- PdYb<sub>3</sub> (space group Pnma, #62), isolated Sn solute atom: DFT (r2SCAN) (remark: it replaces Pd) dissolution energy at saturation 0.90 eV, solute relaxation volume 16.2 Å³ per solute atom